Simulation summary

[MACE-MPA-0 (machine-learned potential)] PtWS2Se2 (No. 44): unit cell volume = 525.0 Å³, number of formula units Z = 4, volume per atom = 21.87 Å³
[r2SCAN] NiPtMo2 (No. 25): unit cell volume (Z = 1) = 56.55 Å³